Within r²SCAN+rVV10, SrSbS3 (C2/m) is found to have a D_calc of 3.77 g/cm3.
NaB15 (Imma, no. 74) (at the r²SCAN equilibrium geometry) was studied in HISS, where its calculated band gap equals 0.80 eV.
Within HSE, conduction electrons in δ-GeS2 (I41/acd, no. 142) is found to have a thermopower S with 1e+18 carriers/cm³ at 900 K of -687 μV/K, a thermopower S with 1e+19 carriers/cm³ at 900 K of -490 μV/K, a thermopower S with 1e+20 carriers/cm³ at 900 K of -298 μV/K and a thermopower S with 1e+21 carriers/cm³ at 900 K of -130 μV/K.
FeCoScGe2 (I-4m2, no. 119) was studied in GGA-PBEsol, where its lowest q = 0 optical phonon frequency ν_opt (minus sign if imaginary) equals 141.0 cm^-1.
Within r²SCAN+rVV10, CuAu(101) on Mg-ended KMgF3(001) (cubic perovskite structure) is found to have an interfacial spacing d of 2.48 angstrom.
Ta2NiBa3O9 (P-3m1, no. 164) was studied in r²SCAN+U, where its largest on-site spin moment (sphere-integrated) equals 1.74 Bohr magnetons.
Within r²SCAN + SOC, C16H20O (P-1, no. 2) is found to have a valence-band spin-splitting energy of 0.00 meV, a linear spin-splitting coefficient for holes of 0.00 eV Å, a conduction-band spin splitting of 0.00 meV and a spin-splitting coefficient α for conduction electrons of 0.00 eV Å.
PbGe4SiN8 (R3m, no. 160) was studied in GGA-PBEsol, where its elastic stiffness c33 equals 442.1 GPa, its elastic stiffness c44 equals 134.1 GPa, its ν (Hill average) equals 0.225, its longitudinal wave velocity of the polycrystalline aggregate equals 7.513 km/s, its transverse wave speed cT in a polycrystalline solid equals 4.477 km/s and its elastic Debye temperature θD equals 673.1 K.
Mn7CrO16 (P2/m) was studied in r²SCAN+U shifted to the HSE06 gap, where its calculated absorption threshold measured from the band-gap energy equals 0.12 eV, its direct absorption edge (α = 10 μm⁻¹) equals 2.77 eV, its α at 589 nm (direct transitions only) equals 0.00 per μm and its ideal solar conversion efficiency of a 0.5 micron thick PV cell without phonon-assisted absorption equals 14.7 %.
Within r²SCAN, MgTi4P6O24 (R-3, no. 148) is found to have a total (electronic + ionic) dielectric constant of 12.3.
InNi2Ti2 (P4/mbm, no. 127) was studied in r²SCAN, where its L* equals 80, its color coordinate a* equals 1, its CIE 1976 b* coordinate equals 1 and its C* value in CIELAB color space equals 1.
CdI2-type GeI2 (P-3m1) (+1.5% biaxial strain in the (0001) plane) was studied in LDA, where its lowest q = 0 optical phonon frequency ν_opt (minus sign if imaginary) equals 81.24 cm^-1.
Within r²SCAN, AlLiRb2P2 (Ibam, no. 72) is found to have a band gap Eg neglecting spin-orbit coupling (r2SCAN) of 2.31 eV.
Within r²SCAN+rVV10 shifted to the HSE06 gap, C26H28Cl2CuN4Se4 (P-1, no. 2) is found to have a direct absorption edge (α = 1 μm⁻¹) of 2.83 eV, a calculated absorption threshold measured from the band-gap energy of 0.03 eV, a direct absorption edge (α = 10 μm⁻¹) of 4.66 eV, an α at 589 nm (direct transitions only) of 0.00 per μm and an ideal solar conversion efficiency of a 0.5 micron thick PV cell without phonon-assisted absorption of 1.6 %.
PbCo11Si4 (Pm-3m, no. 221) was studied in GGA-PBEsol, where its magnetic moment equals 0.75 μB per atom.
ZnIn2N (Cmcm, no. 63) (+1.5% strain applied along the [100] axis) was studied in GGA-PBEsol, where its mean density of states in a window of roughly ±0.2 eV centred on EF equals 0.214 states/eV per atom, its strain energy per atom equals 1.370 meV atom⁻¹ and its tension-positive uniaxial stress equals 1.932 GPa.
Within HSE, BiLi2Sr2SbTe6 (P-1, no. 2) (2:2 superlattice) is found to have a calculated band gap of 1.53 eV.
Within r²SCAN + SOC, K2Li2P2O7 (C2/c) is found to have a valence-band spin-splitting energy of 0.00 meV, a linear spin-splitting coefficient for holes of 0.00 eV Å, a conduction-band spin splitting of 0.00 meV and a spin-splitting coefficient α for conduction electrons of 0.00 eV Å.
The (10-11) surface of ZrTe (P-6m2) was studied in r²SCAN+rVV10, where its specific surface energy equals 1.33 J/m^2.
NbSc9Ge6 (P1, no. 1) (pair arrangement: intermediate) was studied in r²SCAN (remark: doubtful: the average over energy may be far from the value at the Fermi level itself, and can even change the other way), where its mean density of states in a window of roughly ±0.4 eV centred on EF equals 0.600 states/eV per atom.
Br_Te (site 6 of 6) in Mo3HfSe2Te6 (P3m1, no. 156) (sublattice concentration 1/24) was studied in OFR2, where its mean density of states in a window of roughly ±0.4 eV centred on EF equals 0.231 states/eV per atom.
NiCoTa (Cmcm, no. 63) was studied in GGA-PBEsol, where its mean density of states in a window of roughly ±0.2 eV centred on EF equals 0.741 states/eV per atom, its Voigt–Reuss–Hill shear modulus equals 94.67 GPa, its E_Hill equals 252.5 GPa, its ν (Hill average) equals 0.334, its longitudinal wave velocity of the polycrystalline aggregate equals 5.379 km/s and its transverse wave speed cT in a polycrystalline solid equals 2.688 km/s.
Within optPBE-vdW, InCuIrTi (F-43m, no. 216) (lattice parameters set to ZrIrCuIn values) is found to have a B0 of 100 GPa.
Sn3Ir4MgLa2 (P-4m2, no. 115) was studied in r²SCAN, where its volume per atom equals 21.6 Å³ per atom.